DFT results

We ran r²SCAN on monoclinic ordered Sr0.5Ca0.5RuSi2 (Pm) and found that its interband ε2 (0.5 eV) is 40, its interband ε2 (0.75 eV) is 25, its interband ε2 (1 eV) is 17, its interband ε2 (1.25 eV) is 14, its interband ε2 (1.5 eV) is 12 and its interband ε2 (2 eV) is 12.